Simulation summary

triclinic RbCu<sub>2</sub>SnCl<sub>8</sub> (P-1) by r²SCAN+rVV10 => closest Cu–Cl contact distance 2.22 angstrom, closest Sn–Cl contact distance 2.39 angstrom, closest Rb–Cl contact distance 3.27 angstrom
monoclinic C<sub>18</sub>H<sub>14</sub>N<sub>2</sub> (C2/c) by r²SCAN+rVV10 => closest C–H contact distance 1.08 angstrom, closest C–N contact distance 1.30 angstrom
CrBr2F2 (Cmmm) by r²SCAN+U+rVV10 => closest Cr–F contact distance 1.92 angstrom, closest Cr–Br contact distance 2.50 angstrom
hexagonal SrRh<sub>3</sub>Ga<sub>2</sub> (P6/mmm) by r2SCAN meta-GGA => closest Rh–Ga contact distance 2.50 angstrom, closest Sr–Ga contact distance 3.28 angstrom
orthorhombic Sc<sub>7</sub>Pt<sub>2</sub>Te<sub>2</sub> (Imm2) by r2SCAN meta-GGA => closest Sc–Pt contact distance 2.68 angstrom, closest Sc–Te contact distance 2.93 angstrom
monoclinic Tl<sub>2</sub>PdCr<sub>2</sub>S<sub>6</sub> (C2/m) by r2SCAN meta-GGA => closest Cr–S contact distance 2.41 angstrom, closest Pd–S contact distance 2.41 angstrom, closest Tl–S contact distance 3.14 angstrom
monoclinic Au<sub>8</sub>ZnSn<sub>2</sub> (C2/m) by r2SCAN meta-GGA => closest Au–Zn contact distance 2.65 angstrom, closest Au–Sn contact distance 2.80 angstrom, NN Au–Au separation 2.83 angstrom
tetragonal TlAcTa<sub>2</sub>O<sub>7</sub> (P4/mmm) by r2SCAN meta-GGA => closest Ta–O contact distance 1.78 angstrom, closest Ac–O contact distance 2.75 angstrom, closest Tl–O contact distance 3.13 angstrom